Computed values

TiV2O4 (Fd-3m) was studied in r2SCAN+U, by a search for non-collinear orders, where its net magnetisation with non-collinear spins allowed equals 0.00 μB per formula unit.
CsSrFe3O6 (P2_1) was studied in r2SCAN+U, by a search for non-collinear orders, where its net magnetisation with non-collinear spins allowed equals 0.00 μB per formula unit.